{"formula": "Pt2AlGe", "sg": "Pmc21", "xc": "DFT (PBEsol)", "remark": "doubtful: the cell and its end members may not have kept one structure", "ΔE_mix vs. Pnma PtGe and Pnma PtAl [meV/atom]": -20.91}